CNSn$_2$Zr$_4$ (P-3m1) by HSE06 -> energy of formation -1.06 eV/atom
Ba2RuPtGa6 (R-3m) by r²SCAN -> energy of formation -0.58 eV/atom
F$_6$GeHg (P-1) by r²SCAN -> energy of formation -2.25 eV/atom
ZrAlScSe5 (Pnma, No. 62) by r2SCAN+rVV10 -> energy of formation -1.48 eV/atom
FFeO (P2$_1$/c) by r2SCAN+U -> energy of formation -2.10 eV/atom
LaNi$_4$Pd (Cmmm) by HSE06 (remark: doubtful) -> energy of formation -0.47 eV/atom
N$_3$SrW (P2$_1$/c) by r2SCAN+rVV10 -> energy of formation -0.84 eV/atom
Cu$_2$GeTe$_4$Zn (I-42m) by rSCAN (remark: doubtful: it includes the strain energy of another functional's geometry) -> energy of formation -0.23 eV/atom
PaSnSe3 (P21/m) by r2SCAN+rVV10 -> energy of formation -1.09 eV/atom
CuIn$_2$PS$_2$ (I-4m2) by WC -> energy of formation -0.40 eV/atom
CoCrFeRu (I-4m2), (1,1) superlattice by LDA (remark: doubtful: it includes the strain energy of another functional's geometry) -> energy of formation 0.04 eV/atom
CaNiOTe (P2$_1$/m) by r²SCAN -> energy of formation -1.51 eV/atom
GeZr3O8 (I-42m) by HSE06 (remark: doubtful: it includes the strain energy of another functional's geometry) -> energy of formation -3.12 eV/atom
GaZn$_5$ (Amm2) by r²SCAN -> energy of formation 0.05 eV/atom
IrV$_3$Zr$_2$ (R-3m) by LDA -> energy of formation -0.43 eV/atom
Ba$_2$F$_8$LaNa (I-4m2) by r²SCAN -> energy of formation -4.05 eV/atom
C$_2$InMgTi$_4$ (P-6m2) by r²SCAN -> energy of formation -0.66 eV/atom
CuMgPuSe3 (P21/m) by r²SCAN -> energy of formation -1.33 eV/atom
BaGa$_2$GeS$_6$ (P1) by r²SCAN -> energy of formation -1.11 eV/atom
KCe2FeO6 (R-3) by r²SCAN -> energy of formation -2.69 eV/atom
Na5V3F12 (P-62m) by r2SCAN+U -> energy of formation -3.06 eV/atom
Ag$_4$Pd$_2$Sr (I4/mmm) by r²SCAN -> energy of formation -0.23 eV/atom
LaMgPd (Pmma) by r²SCAN -> energy of formation -0.64 eV/atom
LaRh$_6$SiSn$_3$ (P-6m2) by r²SCAN -> energy of formation -0.72 eV/atom